Computed values

Compound & Space group & System & Theory & Remark & Result \\
\hline
LaFI$_2$ & - & 2D sheet, two layers, parallel, I over I & r2SCAN meta-GGA & - & E$_{vac}$ − E$_{VBM}$ 6.78 eV \\
spinel In$_2$ZnO$_4$ & No. 227 & (100) face, another cut & r2SCAN meta-GGA & may be polar & surface formation energy 1.53 J m⁻² \\
a-Si$_{0.7}$Ta$_{0.3}$O$_{2.15}$/Ge gate stack & - & - & r2SCAN with hybrid band edges & a learned potential made the glass; this method failed its lab check & conduction-edge offset (barrier for electrons) 2.737 eV; valence-edge offset (barrier for holes) 4.68 eV \\
monoclinic calcium vanadium nitride Ca$_2$VN$_3$ & No. 15 & at 600 K & r2SCAN meta-GGA & - & 50% thermal conductivity accumulation frequency 82 cm^-1; 90% thermal conductivity accumulation frequency 375 cm^-1 \\
zinc-blende GaP & F-43m & N on P's site next to S on P's site & HSE06 hybrid DFT & the host may rearrange around N_P–S_P(-1) & metastable acceptor ionization energy (0/-1) 1.82 eV; metastable E$_c$ − ε(0/-1) 0.42 eV \\
RhIr2Zn8 & Immm & 193Ir Mössbauer spectrum & r2SCAN meta-GGA & - & Ir Mössbauer shift δ (w.r.t. Ir metal) 0.02 mm/s \\
monoclinic barium calcium tantalum oxide Ba$_2$CaTaO$_6$ & No. 12 & - & r2SCAN meta-GGA & - & ΔE$_f$ -3.06 eV per atom \\
Ga2Se5 & I4/m & - & r2SCAN+rVV10 & - & m$_e$* 0.34 m0 \\